| Compound | Symmetry | Theory | Result |
|---|---|---|---|
| Cs3Li3As2 | R-3m | WC | cell volume (hexagonal axes, 24 atoms) 782.4 Å³; volume per atom 32.60 Å³ |
| Co2Cu5 | Immm, #71 | MACE-MPA-0 (machine-learned potential) | cell volume V (Z = 2) 163.0 Å³; volume per atom 11.64 Å³ |
| MgAl2SiAs4 | I-4 | r²SCAN+rVV10 | volume of the conventional unit cell (16 atoms) 367.2 Å³ |
| Ta3Al | P4/mmm, #123 | r²SCAN+rVV10 | unit cell volume (4 atoms) 69.13 Å³; volume per atom 17.28 Å³ |
| HfZrS2Se2 | C2/m | BEEF-vdW | conventional cell volume 312.9 Å³; number of formula units Z 2 |
| defect chalcopyrite ZnGa2Se4 | I-4 | r²SCAN+D3 | volume of the conventional unit cell (Z = 2) 331.7 Å³ |
| SrZn4 | I4/mmm, #139 | GGA-PBEsol | cell volume V 188.6 Å³; number of formula units Z 2; volume per atom 18.86 Å³ |
| NaAgI2 | Cmmm, #65 | r²SCAN | volume of the conventional unit cell 501.4 Å³; number of formula units Z 4; volume per atom 31.34 Å³ |
| Sc6PtSeS | P-6 | HSE06 | volume of the unit cell 177.1 Å³; number of atoms in the cell 9 |
| half-Heusler YNiSb | - | rSCAN | unit cell volume (12 atoms) 252.6 Å³ |
| PtAu2O6 | Pnnm, #58 | r²SCAN | cell volume 206.6 Å³; number of formula units Z 2 |
| BeB9O13(OH)3 | P1, #1 | r²SCAN | conventional cell volume (Z = 1) 205.9 Å³; volume per atom 7.100 Å³ |
| Ba3LuSb2O9 | I4/mmm | r²SCAN | cell volume V 890.4 Å³; number of formula units Z 4 |
| vacancy-ordered double perovskite Cs2SnBr6 | Fm-3m | LDA | unit cell volume 1165 Å³; number of atoms in the cell 36 |
| ZrIr2Ni | P4/mmm | LDA | unit cell volume (4 atoms) 56.37 Å³; volume per atom 14.09 Å³ |
| ordered CdSe0.5Te0.5 | R3m, #160 | PET-OMAD-S+D3(BJ) (machine-learned potential) | unit cell volume (hexagonal axes, 12 atoms) 360.4 Å³ |